Simulation summary

Compound & Space group & Functional & Result \\
\hline
MgCr2O6 & C2/m, #12 & r²SCAN+SOC & Cr orbital moment for magnetization along the b axis -0.013 Bohr magnetons; orbital moment μ_L of Cr for spins parallel to [0.24 0 1] -0.009 Bohr magnetons \\
Co2VIn & P4/mmm & r²SCAN+SOC & orbital moment μ_L of Co for spins parallel to the c axis 0.047 Bohr magnetons; orbital moment μ_L of V for spins parallel to the c axis -0.003 Bohr magnetons; orbital moment μ_L of Co for spins parallel to the a axis 0.048 Bohr magnetons; orbital moment μ_L of V for spins parallel to the a axis -0.006 Bohr magnetons \\
ZrFeAs & Pnma, #62 & r²SCAN+SOC & Fe orbital moment for magnetization along the b axis 0.069 Bohr magnetons \\
SrMnCoP2 & I-4m2, #119 & r²SCAN+SOC & orbital moment μ_L of Co for spins parallel to the c axis 0.062 Bohr magnetons; orbital moment μ_L of Co for spins parallel to the a axis 0.054 Bohr magnetons \\
VRhSi & Pnma, #62 & r²SCAN+SOC & orbital moment μ_L of V for spins parallel to the a axis -0.012 Bohr magnetons \\
Hf2Fe2Ge2C & C2/m, #12 & r²SCAN+SOC & Hf orbital moment for magnetization along the b axis -0.003 Bohr magnetons; Fe orbital moment for magnetization along the b axis 0.081 Bohr magnetons; Ge orbital moment for magnetization along the b axis 0.003 Bohr magnetons \\
NiPd6Zn & P4/mmm & r²SCAN+SOC & orbital moment μ_L of Ni for spins parallel to the c axis 0.077 Bohr magnetons; orbital moment μ_L of Ni for spins parallel to the a axis 0.103 Bohr magnetons \\
La2Co2In & Cmmm & r²SCAN+SOC & orbital moment μ_L of Co for spins parallel to the a axis 0.075 Bohr magnetons; orbital moment μ_L of Co for spins parallel to the c axis 0.069 Bohr magnetons \\
Fe5Co & P2/m, #10 & r²SCAN+SOC & Co orbital moment for magnetization along the b axis 0.068 Bohr magnetons \\
CrFe2Pd9 & P4/mmm, #123 & r²SCAN+SOC & orbital moment μ_L of Fe for spins parallel to the a axis 0.060 Bohr magnetons \\
Cu2Ge3O8 & C2/m, #12 & r²SCAN+SOC & orbital moment μ_L of Cu for spins parallel to [0.14 1 0.13] 0.033 Bohr magnetons; orbital moment μ_L of Cu for spins parallel to [1 −0.43 0.92] 0.034 Bohr magnetons \\
Y2CrN3 & Immm, #71 & r²SCAN+SOC & orbital moment μ_L of Cr for spins parallel to the a axis -0.014 Bohr magnetons; orbital moment μ_L of Cr for spins parallel to the c axis -0.017 Bohr magnetons \\